Ga₃AlSb₂As₂ (No. 6) | PET-OMat-S (machine-learned potential) | cell volume V (8 atoms): 214.4 Å³
Hf4Ru3Ir (I4/mmm) | PET-OMAD-S (machine-learned potential) | cell volume V: 266.5 Å³ | number of formula units Z: 2
Zn₁₃Sb₂O₁₆F₄ (No. 82) | hybrid DFT (HSE06) | cell volume V (140 atoms): 1603 Å³ | volume per atom: 11.45 Å³
Al3BN2P2 (P-4m2) | DFT (PBEsol) | cell volume V: 102.8 Å³ | number of atoms in the cell: 8 | volume per atom: 12.85 Å³
Ca₂Os₂O₇ (No. 5) | DFT (r2SCAN) | cell volume V (Z = 4): 540.8 Å³
MoHfC₂ (No. 164) | DFT (PBEsol) | cell volume V: 46.50 Å³ | number of formula units Z: 1
Ga₂Al₂Se₃S (No. 156) | DFT (LDA) | cell volume V (16 atoms): 367.0 Å³
Ag₄Si (No. 65) | optPBE-vdW | cell volume V: 186.2 Å³ | number of atoms in the cell: 10